Computed values

At the DD-RSH-CAM level, an O-site vacancy ($\mathrm{V_{O}}$) in ordered Hf$_{0.25}$Zr$_{0.75}$O$_2$ (P1, #1) (site 1a at 0.34 0.36 0.4) (remark: further charges may be stable) shows a (1+/2+) thermodynamic transition level above the valence band edge of 4.23 eV, a (1+/2+) thermodynamic transition level below the conduction band edge of 2.32 eV, a (0/1+) thermodynamic transition level above the valence band edge of 4.73 eV, a (0/1+) thermodynamic transition level below the conduction band edge of 1.81 eV, a (2-/0) thermodynamic transition level above the valence band edge of 5.71 eV and a (2-/0) thermodynamic transition level below the conduction band edge of 0.84 eV.
At the r2SCAN+rVV10 level, C$_{28}$H$_{20}$Cl$_2$F$_{10}$P$_2$Pt (P$\bar{1}$, #2) shows a calculated direct band gap with SOC of 2.85 eV.
At the r2SCAN level, Au$_2$F$_8$Zn (P2$_1$/c, #14) shows a per-atom electron population of the occupied Zn(3d) states of 9.9, a Zn 3d-band center vs. VBM (occupied states) of -3.55 eV, a per-atom electron population of the occupied Au(5d) states of 8.6, an Au 5d-band center vs. VBM (occupied states) of -2.67 eV, a per-atom electron population of the occupied F(2p) states of 5.6 and a F 2p-band center vs. VBM (occupied states) of -3.06 eV.
At the BLYP level, CoMg$_2$Sn (P6$_3$/mmc, #194) shows a D(E) averaged from about 0.2 eV below to about 0.2 eV above E$_F$ of 0.559 states/eV per atom.
At the HSE06 level, Au$_2$K$_2$SnTe$_4$ (C222, #21) shows a heat of formation of -0.5 eV per atom.
According to HSE06, AgAu$_4$Sb (Cmmm, #65) has a calculated energy band gap of 0.0 eV.
At the r2SCAN level, As$_3$B$_2$Ga$_2$Sb (R3m, #160) shows a heat of formation of 0.0 eV per atom.
According to r2SCAN+rVV10, GaPt$_2$Se$_3$ (P$\bar{3}$m1, #164) has an average interband ε₂ between 800 and 2500 nm of 33.
According to r2SCAN, AgAl$_4$Mg (C2/m, #12) has a minimum first-shell distance around Al of 2.822 angstrom and a maximum distance from Al to its first-shell neighbors of 3.018 angstrom.
According to r2SCAN, B$_4$MoY (Pbam, #55) (temperature: 300) has a κ$_L$,c(300 K) from DFT (r2SCAN) + phonon BTE of 48.65 W m-1 K-1.
At the LDA level, hexagonal molybdenum phosphide shows a D(E) averaged from about 0.2 eV below to about 0.2 eV above E$_F$ of 0.382 states/eV per atom and a mean Fermi velocity ⟨v$_F$⟩ of 6.342 10⁵ m/s.
According to r2SCAN+rVV10, rhenium tetrabromide (C2/m, #12) has an electron effective mass along the b axis of 2.6 mₑ, a conduction-band effective mass at 13° from the c axis of 3.2 mₑ and an effective mass of electrons at an angle of 13° to the normal of the (100) plane of 4.3 mₑ.
At the SevenNet-l3i5 (machine-learned potential) level, Au$_4$InNi (P4/mmm, #123) (on the lattice of NiAu4Ag) shows a lowest zone-center optical phonon frequency (negative if imaginary) of 33.96 cm^-1.
At the r2SCAN + SOC level, valence-band holes in O$_2$ScSeY (P2$_1$/m, #11) shows a peak thermoelectric power factor per relaxation time at 300 K of 11 ×10¹⁰ W/(m K² s), a peak thermoelectric power factor per relaxation time at 600 K of 25 ×10¹⁰ W/(m K² s) and a peak thermoelectric power factor per relaxation time at 900 K of 36 ×10¹⁰ W/(m K² s).
At the PBEsol level, B$_4$CoSc (Pbam, #55) shows a SC gap of 0.041 meV, a λ$_L$ of 79 nm, a superconducting coherence length of 1100 nm, a γ (with electron-phonon mass enhancement) of 6.2 mJ/(K² mol of formula units), a spin-summed Fermi-level DOS of 0.32 per eV per atom and a Drude plasma frequency of 2.9 eV.
According to r2SCAN, the (110) surface plane of N$_2$PbSr$_2$ (P4$_2$/mbc, #135) has a surface energy of 0.6 J m-2.
According to r2SCAN, CoTa (Pnma, #62) has a density of states at the Fermi level with spin-orbit coupling of 0.31 per eV per atom and a cohesive energy with SOC of 6.22 eV per atom.
At the r2SCAN level, Eu2Au6Al3 (R-3c) shows a magnetization of 0.74 T and a degree of spin polarisation at the Fermi energy of 37 %.
At the r2SCAN level, Ca$_5$S$_6$Sr (C2/m, #12) shows a ΔE$_{hull}$ of 10 meV/atom, an atomization energy per atom of 4.95 eV per atom and a mass density of 2.79 g/cc.
According to r2SCAN+rVV10, melt-quenched amorphous 27.4Ta$_2$O$_5$-48.4ZrO$_2$-24.2TiO$_2$ (mol%) (remark: a learned potential made the glass) has a harmonic vibrational heat capacity per unit mass at 500 K of 0.451 kJ/(kg K) and a harmonic vibrational heat capacity per unit mass at 600 K of 0.467 kJ/(kg K).
According to BEEF-vdW, sodium trititanate (P2$_1$/m, #11) has a heat of formation of -2.8 eV per atom. As measured, it has a formation enthalpy of -3479.8 kJ/mol (monoclinic, 298.15 K).
At the r2SCAN level, Ta3PdAg (I4mm) shows a L* of 79, a CIE 1976 a* coordinate of 0.00, a b* (CIELAB color) of 3 and a CIELAB chroma C* of 3.
At the r2SCAN level, Fe$_{14}$IrRh (P4/mmm, #123) shows a ρ × λ (worst axis) of 11.0 ×10⁻¹⁶ Ω m² and a degree of spin polarization of the current of 40 %.
According to vdW-DF2, Co$_8$Ir$_4$NiPt (C2, #5) has a D(E) averaged from about 0.4 eV below to about 0.4 eV above E$_F$ of 1.498 states/eV per atom, a spin polarisation near the Fermi level of -16.91 % and a largest atomic spin magnetic moment of 1.584 μ_B.